DFT results

Within HSE06, tetragonal Ca1 Ir2 Ti2 (I4/mmm, no. 139) is found to have a cell volume (10 atoms) of 192.7 Å³ and a volume per atom of 19.27 Å³. hexagonal Co1 Mo1 P1 (P-62m, no. 189) was studied in r2SCAN, where its cell volume equals 107.7 Å³ and its number of formula units Z equals 3. Within r²SCAN+rVV10+SOC, Mg5ZnS3Se3 (R3) is found to have a cell volume (hexagonal axes, 36 atoms) of 850.9 Å³ and a volume per atom of 23.64 Å³. hexagonal Be4 Re1 W1 (P6₃mc, no. 186) was studied in r2SCAN, where its cell volume equals 120.2 Å³ and its number of formula units Z equals 2. Within r2SCAN, orthorhombic Ga3 Ni4 Sc2 (Cmce, no. 64) is found to have a cell volume (36 atoms) of 510.1 Å³ and a volume per atom of 14.17 Å³. Within r2SCAN, tetragonal In1 Rh1 Y2 (P4/mmm, no. 123) is found to have a cell volume of 93.48 Å³ and a number of formula units Z of 1. HfTi2Ge2 (P4/mbm) was studied in PBEsol, where its cell volume equals 164.8 Å³ and its number of formula units Z equals 2. kutnohorite CaMnC₂O₆ was studied in r²SCAN+rVV10, where its cell volume (hexagonal axes, 30 atoms) equals 331.1 Å³. Within PBEsol, In2SnGeGa2Te6 (Amm2) is found to have a cell volume (24 atoms) of 659.9 Å³. trigonal As2 Hg1 O6 (P-31m, no. 162) was studied in HSE06, where its cell volume (9 atoms) equals 103.0 Å³. tetragonal Ba1 S6 Ta4 (P4/mmm, no. 123) was studied in SevenNet-0 (machine-learned potential), where its cell volume equals 218.5 Å³ and its number of formula units Z equals 1. Within r2SCAN, SrCuCo2F8 (Cmmm) is found to have a cell volume of 321.0 Å³ and a number of atoms in the cell of 24. orthorhombic B3 Fe1 Ta3 (Cmcm, no. 63) was studied in r2SCAN, where its cell volume (Z = 4) equals 313.0 Å³. cubic BaSnO₃ (Pm-3m, no. 221) was studied in vdW-DF3-opt2, where its cell volume equals 71.00 Å³ and its number of atoms in the cell equals 5. trigonal Cd1 S8 Zn7 (P3m1, no. 156) was studied in PET-OMAD-S+D3(BJ) (machine-learned potential), where its cell volume equals 308.8 Å³ and its number of formula units Z equals 1. Within PBEsol, rhombohedral Mn2 Mo1 Ni1 O6 (R3, no. 146) is found to have a cell volume (hexagonal axes) of 291.1 Å³ and a number of formula units Z of 3. Within r2SCAN, monoclinic F7 Na3 Yb1 (Cm, no. 8) is found to have a cell volume (22 atoms) of 304.7 Å³. Within PET-OMat-S (machine-learned potential), FeCoPt2 (Pmm2) is found to have a cell volume of 106.8 Å³ and a number of formula units Z of 2. Within r2SCAN, cubic Co3 Ni1 (Pm-3m, no. 221) is found to have a cell volume of 42.80 Å³, a number of formula units Z of 1 and a volume per atom of 10.70 Å³. rhombohedral Al2 C3 Zr5 (R-3m, no. 166) was studied in PBE, where its cell volume (hexagonal axes, 30 atoms) equals 498.2 Å³ and its volume per atom equals 16.61 Å³. rhombohedral ordered Ge₀.₇₅Sn₀.₂₅ (R3m, no. 160) was studied in rev-vdW-DF2, where its cell volume (hexagonal axes) equals 327.6 Å³ and its number of atoms in the cell equals 12. Within PBE, CdZnTe2 (R3m) is found to have a cell volume (hexagonal axes) of 393.8 Å³ and a number of atoms in the cell of 12. V6IrGe (Pm-3) was studied in r2SCAN, where its cell volume (8 atoms) equals 107.0 Å³ and its volume per atom equals 13.38 Å³. Ta3CN2 (Amm2) was studied in vdW-DF2, where its cell volume (Z = 2) equals 149.8 Å³. triclinic C₁₈H₁₈N₄O₈S₂Zn (P-1, no. 2) was studied in r²SCAN+rVV10, where its cell volume (51 atoms) equals 481.9 Å³. triclinic ordered Ga₀.₂₅Sc₀.₅In₀.₂₅N (P1, no. 1) was studied in PBE, where its cell volume equals 227.0 Å³ and its number of atoms in the cell equals 16. hexagonal Bi1 Pd1 (P6₃/mmc, no. 194) was studied in r2SCAN, where its cell volume equals 90.71 Å³, its number of formula units Z equals 2 and its volume per atom equals 22.68 Å³. Within LDA, CuAu-ordered InGaSb2 (P-4m2) is found to have a cell volume (4 atoms) of 122.8 Å³ and a volume per atom of 30.69 Å³. Sr2TaVO6 (C2/m) was studied in r²SCAN+U, where its cell volume equals 498.4 Å³ and its number of formula units Z equals 4. cubic Al1 C2 Ga1 Y6 (Fm-3m, no. 225) was studied in HSE06, where its cell volume equals 922.2 Å³, its number of formula units Z equals 4 and its volume per atom equals 23.05 Å³. Within SCAN+rVV10, trigonal O1 Sc2 (P-3m1, no. 164) is found to have a cell volume (Z = 1) of 46.46 Å³ and a volume per atom of 15.49 Å³. cubic Al1 Ba2 Bi1 O6 (Fm-3m, no. 225) was studied in WC, where its cell volume (40 atoms) equals 545.5 Å³.